Task: estimate the LAK result for AgSnBi [P4̄3m, #215].
Answer: mean atomic volume 30.3 A^3/atom